TiPd4Zn2Sn (space group P4/mmm); r2SCAN; reflectance (λ = 450 nm) 50 %; reflectance (λ = 550 nm) 56 %; reflectance (λ = 633 nm) 60 %; reflectance (λ = 650 nm) 59 %